Computed values

* orthorhombic MnWB [Pnma]: r2SCAN conventional cell volume (12 atoms) 127.6 Å³
* rock-salt HfC [Fm-3m]: LDA conventional cell volume 95.98 Å³, number of formula units Z 4
* monoclinic Al5N2SbP2 [Cm]: WC conventional cell volume (20 atoms) 339.9 Å³
* monoclinic TaCrN2 [Cm]: PET-OMat-S (machine-learned potential) (remark: not the ground state) conventional cell volume 90.86 Å³, number of atoms in the cell 8, volume per atom 11.36 Å³